Calculated properties

When Ag2MgSiSe4 (I-4, #82) is calculated with r2SCAN+rVV10, the magnetization M is 0.00 μB per atom.
We ran r²SCAN on Nb5Te (Cmmm, #65) and found that its magnetization M is 0.00 μB per atom.
We ran r²SCAN on YAg3PdO4 (P-1) and found that its magnetization M is 0.00 μB per atom.
When In2GeTe3 (Imm2, #44) is calculated with r²SCAN, the magnetization M is 0.00 μB per atom.